First-principles data

1. monoclinic ClFOV (Cc): r²SCAN+U volume of the conventional unit cell (Z = 4) 245.0 Å³
2. cubic Ba$_4$CdMg$_3$ (Im-3m): PBEsol volume of the conventional unit cell 611.5 Å³, number of formula units Z 2